Simulation summary

[DFT (r2SCAN)] La8Ag2Ga [C2/m]: DOS(EF) = 0.90 per eV per atom